{"compound": "orthorhombic TlBa2YO5", "space_group": "Cmc21", "method": "r2SCAN shifted to the HSE06 gap", "refractive index at 589 nm (along a)": 2.16, "refractive index at 589 nm (along b)": 2.21, "refractive index at 589 nm (along c)": 2.15}
{"compound": "antiferroelectric sodium cyanide", "method": "r²SCAN", "nearest neighbours (C–N) [Å]": 1.17, "nearest neighbours (Na–N) [Å]": 2.48}
{"compound": "tetragonal ammonium dihydrogen arsenate", "space_group": "I-42d", "system": "CB electrons", "method": "HSE06 + spin-orbit coupling", "Seebeck coefficient at 300 K (doping 1e+18 per cm³) [μV/K]": -409, "Seebeck coefficient at 300 K (doping 1e+19 per cm³) [μV/K]": -218, "Seebeck coefficient at 300 K (doping 1e+20 per cm³) [μV/K]": -72}
{"compound": "triclinic Mn4(P4O13)(PO4)(P2O7)", "space_group": "P-1", "method": "r2SCAN+U", "electron mass (at 5° from [111]) [m_e]": 2.9, "electron mass (at 4° from [10−1]) [m_e]": 13, "electron mass (at 9° from [1−11]) [m_e]": 32}
{"compound": "orthorhombic Rh4GaAlSn2", "space_group": "Pmmm", "method": "BLYP", "density of states within about 0.2 eV of the Fermi level [states/eV per atom]": 0.347}
{"compound": "In2Sn2Bi", "space_group": "I4/mmm", "method": "r2SCAN+rVV10", "colour CIELAB (L*)": 93, "colour CIELAB (a*)": -1, "colour CIELAB (b*)": -1, "colour CIELAB (C*)": 1}
{"compound": "CdIn2S4", "space_group": "Fd-3m", "method": "a fit to the RPA's screening (on r2SCAN's bands)", "inverse range of the screening [Å⁻¹]": 1.26}
{"compound": "orthorhombic barium digermanate", "space_group": "Cmce", "system": "oxygen self-interstitial", "method": "r2SCAN with HSE06 band edges", "remark": "further charges may be stable", "zero phonon line (hole capture at charge -2) [eV]": 2.08, "relaxation energy (hole capture at charge -2) [eV]": 0.89, "classical barrier to nonradiative capture (hole capture at charge -2) [eV]": 0.39, "emission peak if radiative (hole capture at charge -2) [eV]": 1.19}